First-principles data

GGA-PBE predicts that cubic lithium magnesium arsenide LiMgAs in F-43m has a net magnetic moment of 0.00 μB per atom.